Calculated properties

When TiAlMoNi (Cmm2) is calculated with HSE, the unit cell volume (Z = 6) is 335.2 Å³.